Simulation summary

PdRhTeO6 (P-31c) by DFT (r2SCAN) → plasma energy ħω_p 0.62 eV, vF,rms 1.23 ×10⁵ m/s, ρ0 × λ 166 ×10⁻¹⁶ Ω m², lowest Drude plasma frequency 0.61 eV, maximum plasma energy ħω_p 0.65 eV, figure of merit ρλ along the optimal transport axis 153 ×10⁻¹⁶ Ω m²